At the DFT-r2SCAN level, CdGe2O5 (C2/c) shows a unit cell volume of 362.0 Å³ and a number of atoms in the cell of 32.